Calculated properties

Q: What does SG4 give for InB4NAs4 (R3m)?
A: The volume of the conventional unit cell (hexagonal axes) is 419.8 Å³ and the number of atoms in the cell is 30.